DFT results

Q: What does PBE give for AgCu2In (P3m1)?
A: The unit-cell volume (Z = 3) is 192.5 Å³.

Q: What does r2SCAN give for Mo2Ni5Ir2 (P-1)?
A: The unit-cell volume is 112.1 Å³ and the number of atoms in the cell is 9.

Task: estimate the PBE result for Si2GeC (P-4m2).
Answer: unit-cell volume 61.56 Å³ and number of atoms in the cell 4

Q: What does r2SCAN give for Sc4IrPd3 (P4/mmm)?
A: The unit-cell volume is 140.2 Å³, the number of atoms in the cell is 8 and the volume per atom is 17.53 Å³.

Task: estimate the r²SCAN+U result for pyrochlore iron trifluoride.
Answer: unit-cell volume 1113 Å³, number of atoms in the cell 64 and volume per atom 17.39 Å³

Q: What does PBEsol+U give for SrNi3 (R-3m)?
A: The unit-cell volume (hexagonal axes, 12 atoms) is 211.1 Å³.

Task: estimate the PBE result for Ba3SiO4Te (P3m1).
Answer: unit-cell volume 218.4 Å³, number of formula units Z 1 and volume per atom 24.27 Å³

Task: estimate the SevenNet-0 (machine-learned potential) result for ScAsSb (P4/nmm).
Answer: unit-cell volume 133.8 Å³ and number of formula units Z 2